We ran r2SCAN meta-GGA on ScNbSi2 [P2/c] and found that its color coordinate L* is 76, its CIELAB red-green coordinate a* is -1, its CIELAB b* (+ yellow, − blue) is 2 and its C* value in CIELAB color space is 3.

We ran r²SCAN + SOC on holes in Ca4GeS5 [I4] and found that its Seebeck coefficient (1e+18 cm⁻³ doping, 600 K) is 686 μV/K, its Seebeck coefficient (1e+19 cm⁻³ doping, 600 K) is 488 μV/K, its Seebeck coefficient (1e+20 cm⁻³ doping, 600 K) is 289 μV/K and its Seebeck coefficient (1e+21 cm⁻³ doping, 600 K) is 84 μV/K.